Calculated properties

Compound	Space group	Theory	Net magnetic moment [μB/formula unit]
Fe3Co2	I4/mmm	DFT-r2SCAN	12.33
SrFe₂B₂O₇	R32	DFT-r2SCAN	0.00
PbPaCl₆	C2/m	r2SCAN+rVV10	1.00
BeGeP₂	I4̄2d	r2SCAN+rVV10	0.00